Calculated properties

Task: estimate the r2SCAN result for Sr2MnRuO6 in I4/mmm.
Answer: magnetic moment 0.00 μB per formula unit

Q: What does r2SCAN give for CrGe₂ in Pnma?
A: The total spin moment is 0.00 μB/formula unit.

Q: What does r2SCAN give for RhBe in P213?
A: The total spin moment is 0.00 μB/formula unit.

Q: What does r2SCAN give for Li6Mg3Ga in P21/m?
A: The total magnetic moment per formula unit is 0.00 μB.

Q: What does r2SCAN give for MgV₂TeO₇ in P1̄ (remark: the magnetic order is undecided)?
A: The total magnetic moment per formula unit is 2.00 Bohr magnetons.

Task: estimate the vdW-DF3-opt2 result for La₂PBr₂ in R3̄m.
Answer: total magnetic moment 0.00 μB per formula unit

Q: What does PBE+U give for BaPb₃V₄O₁₂ in R3̄ (remark: another spin order may be lower)?
A: The net moment is 2.0 μB/formula unit.

Q: What does r2SCAN+rVV10 give for ErFeRu in Imma (remark: 4f moments left out)?
A: The magnetic moment is 2.69 μB/formula unit.